Calculated properties

Compound & Symmetry & Case & Functional & Remark & Result \\
\hline
Ni₆NbHf & Pmm2 & - & DFT-r2SCAN & - & ρ 10.48 g cm⁻³; energy relative to competing phases 36 meV per atom; cohesive energy (E_coh) 5.44 eV atom⁻¹; D(E_F) 0.60 per eV per atom \\
FeZr₃Sc₃Te₂ & P6̄2m & - & DFT-r2SCAN & - & ρ 6.24 g cm⁻³ \\
GaLaGe & I4₁md & - & DFT-r2SCAN & - & ρ 6.65 g cm⁻³ \\
Sc2TiO5 & Cmc21 & - & r2SCAN+U & - & ρ 3.62 g cm⁻³; energy relative to competing phases -4 meV per atom \\
Cd3TeO5 & P-1 & - & r2SCAN+rVV10 & - & ρ 7.06 g cm⁻³; energy relative to competing phases 89 meV per atom; cohesive energy (E_coh) 3.53 eV atom⁻¹ \\
C14 Zn₂Ti & P6₃/mmc & - & DFT-r2SCAN & - & ρ 6.70 g cm⁻³; energy relative to competing phases -53 meV per atom; cohesive energy (E_coh) 2.83 eV atom⁻¹; D(E_F) 0.47 per eV per atom \\
amorphous Hf41Al34Si25 oxide & - & - & r2SCAN+rVV10 & a learned potential made the glass & mass density 5.876 g cm⁻³; Young modulus 132.187 GPa; mean cationic coordination number ⟨CN⟩ 5.264; bond length averaged over all bonds 1.930 Å; formation energy -3.344 eV atom⁻¹ \\
Ga₁₀NiLa₃ & Immm & - & r2SCAN+rVV10 & - & ρ 6.90 g cm⁻³; energy relative to competing phases -3 meV per atom; cohesive energy (E_coh) 4.09 eV atom⁻¹; D(E_F) 0.29 per eV per atom \\
SrRb₂Br₄ & Pbam & - & r2SCAN+rVV10 & - & ρ 3.58 g cm⁻³; energy relative to competing phases 12 meV per atom; cohesive energy (E_coh) 3.54 eV atom⁻¹ \\
Ti₂NpO₆ & C2/m & - & r2SCAN+U & - & ρ 6.37 g cm⁻³; energy relative to competing phases -12 meV per atom \\
Sn2NbTe6 & P2/m & - & r2SCAN+rVV10 & - & ρ 6.45 g cm⁻³; energy relative to competing phases 60 meV per atom; cohesive energy (E_coh) 3.47 eV atom⁻¹; D(E_F) 0.29 per eV per atom \\
a-Co–Zr (83 at.% Co and 17 at.% Zr) & - & - & DFT-r2SCAN & a learned potential made the glass & mass density 8.392 g cm⁻³; formation energy -0.019 eV atom⁻¹ \\
Al₈Mn₄Sm & I4/mmm & - & DFT-r2SCAN & - & ρ 4.77 g cm⁻³; energy relative to competing phases 0 meV per atom; D(E_F) 0.31 per eV per atom \\
InGd₃O₆ & R3̄ & - & DFT-r2SCAN & - & ρ 7.53 g cm⁻³; energy relative to competing phases 8 meV per atom; cohesive energy (E_coh) 6.39 eV atom⁻¹ \\
SnCuLi₂ & F4̄3m & - & DFT-r2SCAN & - & ρ 5.32 g cm⁻³; energy relative to competing phases -11 meV per atom; cohesive energy (E_coh) 2.91 eV atom⁻¹; D(E_F) 0.25 per eV per atom \\
TlLi & Cmcm & without spin polarization & DFT-r2SCAN & - & ρ 8.18 g cm⁻³; cohesive energy (E_coh) 2.01 eV atom⁻¹; D(E_F) 0.291 per eV per atom \\
amorphous As39S61 & - & - & r2SCAN+rVV10 & a learned potential made the glass & mass density 3.074 g cm⁻³; Young modulus 13.949 GPa; mean number of nearest neighbours 2.387; bond length averaged over all bonds 2.279 Å; formation energy -0.068 eV atom⁻¹ \\
CrCu₇La₈O₂₄ & Pm3̄m & - & r2SCAN+U & - & ρ 7.23 g cm⁻³; energy relative to competing phases 72 meV per atom; D(E_F) 0.07 per eV per atom \\
CrAgS₂ & R3m & - & DFT-r2SCAN & - & ρ 5.08 g cm⁻³; energy relative to competing phases 13 meV per atom; cohesive energy (E_coh) 3.80 eV atom⁻¹ \\
SnZrGe & Cmcm & - & DFT-r2SCAN & - & ρ 6.95 g cm⁻³; energy relative to competing phases 91 meV per atom \\
Zn₂Be₂TeS₃ & Pm & - & DFT-r2SCAN & - & ρ 4.099 g cm⁻³; average nearest-neighbor distance ⟨d_NN⟩ 2.202 Å; unit-cell parameter a 5.330 Å; b 3.771 Å; lattice constant c 7.511 Å; conventional-cell β 90.47 degrees \\
PdLa₄PS₂ & P2/m & - & DFT-r2SCAN & - & ρ 5.855 g cm⁻³; average nearest-neighbor distance ⟨d_NN⟩ 2.975 Å; unit-cell parameter a 7.329 Å; b 4.207 Å; lattice constant c 7.353 Å; conventional-cell β 108.7 degrees \\
Cr₄Nb₂C₃ & P4mm & - & DFT-r2SCAN & - & ρ 6.73 g cm⁻³; energy relative to competing phases 92 meV per atom; cohesive energy (E_coh) 5.71 eV atom⁻¹; D(E_F) 0.33 per eV per atom \\
Zn₄NaSb₃ & P6₃/mmc & - & DFT-PBEsol & - & ρ 5.58 g cm⁻³; energy relative to competing phases 32 meV per atom; D(E_F) 0.05 per eV per atom \\
La2SeS2 & P-3m1 & - & DFT-r2SCAN & - & ρ 4.95 g cm⁻³; energy relative to competing phases 18 meV per atom; cohesive energy (E_coh) 5.71 eV atom⁻¹ \\
Al₁₆Ir₇Sc₆ & Fm3̄m & - & DFT-r2SCAN & - & ρ 7.29 g cm⁻³ \\
Cd₃Mg₅Cu₂I₁₈ & P321 & - & r2SCAN+rVV10 & - & ρ 5.03 g cm⁻³; energy relative to competing phases 14 meV per atom; cohesive energy (E_coh) 2.59 eV atom⁻¹ \\
melt-quenched amorphous Ge–Si–Te (26 at.% Ge, 14 at.% Si and 60 at.% Te) & - & - & r2SCAN+rVV10 & a learned potential made the glass & mass density 4.911 g cm⁻³; Young modulus 20.987 GPa; mean number of nearest neighbours 2.783; bond length averaged over all bonds 2.623 Å; formation energy 0.040 eV atom⁻¹ \\
Rh₂Th₅ & C2/c & - & DFT-r2SCAN & - & ρ 11.55 g cm⁻³; energy relative to competing phases 42 meV per atom; cohesive energy (E_coh) 6.34 eV atom⁻¹; D(E_F) 1.07 per eV per atom \\
Ga₃Co₂Fe₃ & R3m & - & DFT-r2SCAN & - & ρ 8.48 g cm⁻³ \\
Ga3AsTe2Se & Cm & - & rev-vdW-DF2 & - & ρ 5.29 g cm⁻³; energy relative to competing phases 13 meV per atom \\
AcLa₂₄As₂₃ & I422 & - & r2SCAN+rVV10 & - & ρ 6.84 g cm⁻³; energy relative to competing phases 287 meV per atom; cohesive energy (E_coh) 5.13 eV atom⁻¹; D(E_F) 0.41 per eV per atom \\